formula; space group; case; method; CBM depth below vacuum [eV]
Cd1 Ge1 S4 Tl2; I-42m; (100) slab, film 11.5 angstroms in thickness; LAK; 4.65
Ba1 Mn1 O7 P2; P2₁/c; (001) slab, top layer O, then Ba, from the bulk band edges; HSE06 hybrid DFT; 0.89